PBEsol+DMFT run on PbNbMg2 (C2/m, no. 12) finished: γel = 12.288 mJ/(mol K²)
r2SCAN meta-GGA run on Sn4Pd3Rh (Pm, no. 6) finished: E above hull = 0.0 meV atom⁻¹, cohesive energy = 4.36 eV per atom, electronic DOS g(EF) = 0.25 per eV per atom, Sommerfeld parameter γ from the bare DOS at EF = 4.80 mJ/(mol K²), theoretical density = 9.72 g cm⁻³, DFT+SOC formation energy = -0.506 eV per atom
r2SCAN+rVV10 run on Sn2ZnMgAs4 (I-4, no. 82) finished: vib. entropy (50 K) = 39.2 J/(mol K), vib. entropy (100 K) = 104.0 J/(mol K), vib. entropy (200 K) = 209.6 J/(mol K), vib. entropy (298 K) = 282.4 J/(mol K), vib. entropy (600 K) = 416.8 J/(mol K), vib. entropy (1000 K) = 517.6 J/(mol K)
r2SCAN meta-GGA run on AuCr4V5 (P4/mmm, no. 123) finished: E above hull = 67 meV atom⁻¹, cohesive energy = 4.06 eV per atom, electronic DOS g(EF) = 0.81 per eV per atom, Sommerfeld parameter γ from the bare DOS at EF = 19.1 mJ/(mol K²), theoretical density = 8.16 g cm⁻³, DFT+SOC formation energy = 0.006 eV per atom
PBEsol+DMFT run on NiSbTe (0 0 1) (P2_13, no. 198), 9.4 Å film finished: γel = 4.449 mJ/(mol K²)
r2SCAN meta-GGA run on SnGaAg2La (P4/nmm, no. 129) finished: E above hull = 49 meV atom⁻¹, cohesive energy = 3.61 eV per atom, electronic DOS g(EF) = 0.37 per eV per atom, Sommerfeld parameter γ from the bare DOS at EF = 4.40 mJ/(mol K²), theoretical density = 7.89 g cm⁻³, DFT+SOC formation energy = -0.459 eV per atom
PBEsol+DMFT run on CoIr2Sc3 (0 1 0) (Cmmm, no. 65), 20.1 Å film finished: γel = 15.558 mJ/(mol K²)
r2SCAN meta-GGA run on glassy Ti0.55Zr0.14Y0.12N0.19 (remark: a learned potential made the glass; some cells are partly ordered) finished: electronic DOS g(EF) = 0.91 per eV per atom, unrenormalized Sommerfeld coefficient γ = 2.5 ×10⁻⁴ k_B/K per atom
GGA-PBEsol run on Pt3AgMg4Sb4 (P-43m, no. 215) finished: average linear thermal expansion coefficient at 300 K = 12.18 10⁻⁶/K, mode-averaged Grüneisen parameter at T = 300 K = 1.741, constant-pressure heat capacity at 300 K = 292.8 J/(mol K), entropy at 298.15 K = 439.9 J/(mol K)
PBEsol+DMFT run on RhCoBaGe2 (I-4m2, no. 119) finished: γel = 4.205 mJ/(mol K²)
r2SCAN, harmonic run on Y2TiO5 (Pnma) finished: ratio of the frequencies just above and just below the lowest phonon gap in r2SCAN (1 for a gapless spectrum) = 1, zero-point vibrational energy (ZPVE) from the r2SCAN meta-GGA = 65.6 meV atom⁻¹, r2SCAN vibrational entropy at 298 K = 145.6 J/(mol K)
r2SCAN meta-GGA run on Ga3Cr2V4N3 (C2/c, no. 15) finished: E above hull = 57 meV atom⁻¹, cohesive energy = 4.77 eV per atom, electronic DOS g(EF) = 0.59 per eV per atom, Sommerfeld parameter γ from the bare DOS at EF = 16.7 mJ/(mol K²), theoretical density = 6.63 g cm⁻³
PBEsol+DMFT run on NiRhBa2 (11-20) (R3m, no. 160), 4.2 Å film finished: γel = 28.536 mJ/(mol K²)
r2SCAN meta-GGA run on Zn2Ni (Pnma, no. 62) finished: E above hull = 27 meV atom⁻¹, cohesive energy = 2.73 eV per atom, electronic DOS g(EF) = 0.29 per eV per atom, Sommerfeld parameter γ from the bare DOS at EF = 2.04 mJ/(mol K²), theoretical density = 8.55 g cm⁻³
PBEsol+DMFT run on ScTiPt (P-62m) finished: γel = 4.947 mJ/(mol K²)
r2SCAN meta-GGA run on Ga12InAg6 (R-3m, no. 166) finished: E above hull = 86 meV atom⁻¹, cohesive energy = 2.75 eV per atom, electronic DOS g(EF) = 0.31 per eV per atom, Sommerfeld parameter γ from the bare DOS at EF = 14.1 mJ/(mol K²), theoretical density = 7.42 g cm⁻³